When P on Si's site in ZrSiO4 (I41/amd) is calculated with r2SCAN with HSE06 band edges, the unpaired electrons (charge +1) is 0.00, the unpaired electrons (charge 0) is 1 and the unpaired electrons (charge -1) is 0.00.
We ran r2SCAN+rVV10 with HSE06 band edges on a substitutional vanadium impurity at the W site in 2H-tungsten(IV) selenide (in the growth that favours it most) and found that its formation energy with Fermi level at valence band top (charge +1) is 0.71 eV, its formation energy with Fermi level at valence band top (charge 0) is 0.32 eV and its formation energy with Fermi level at valence band top (charge -1) is 0.62 eV.
We ran r²SCAN on Ca2YCu (P4mm) and found that its bulk modulus is 31 GPa.
We ran r2SCAN+rVV10 on Pnnm RuSb2(101) on P4/mmm K2PdCl4(001) and found that its work of separation is 0.40 J/m², its shortest distance across is 2.51 Å and its interface dipole is 1.93 eV.
We ran HSE06 on a substitutional As impurity at the Si site (AsSi) in 4H-carborundum (No. 186) and found that its net spin moment (charge +1) is 0 μB.
When FeV3 (No. 223) is calculated with r²SCAN, the highest mode slope is 2.5 cm-1/GPa, the highest mode Gruneisen parameter is 1.28, the least Gruneisen parameter of modes from 50 cm-1 is 1.0 and the bulk modulus is 182 GPa.
We ran G₀W₀@r2SCAN (with r2SCAN's spin-orbit coupling added) on cadmium diarsenide (No. 98) and found that its calculated least direct gap by G0W0 with spin-orbit coupling is 1.54 eV and its calculated excess of the least direct gap over the band gap by G0W0 with spin-orbit coupling is 0.60 eV.
We ran r²SCAN on amorphous Ge31Te36Se33 (remark: a learned potential made the glass) and found that its static dielectric constant is 17.262.
We ran r2SCAN shifted to the HSE06 gap on InTl3Na4O8 (No. 166) and found that its refractive index at long wavelengths is 2.07, its electronic permittivity is 4.28, its refractive index at 589 nm is 2.18, its birefringence at long wavelengths is 0.105, its birefringence at 589 nm is 0.115 and its onset of direct absorption at 1 per μm is 2.80 eV.
When Zn on Ag's site in AgZnGaS3 (Cm) (in the growth that favours it most) is calculated with r2SCAN with HSE06 band edges, the formation energy with Fermi level in mid gap is 0.40 eV.
When Zn5MgCa6 (No. 65) is calculated with r²SCAN, the elastic constant (C44) is 30.1 GPa, the elastic constant (C55) is 32.0 GPa and the elastic constant (C66) is 13.1 GPa.
When Ag3Hg2In3Te8 (P-4) is calculated with r2SCAN+rVV10, the energy above hull is 3 meV/atom, the cohesive energy is 2.72 eV/atom, the density is 6.43 g/cm³ and the formation energy with spin-orbit coupling is -0.282 eV/atom.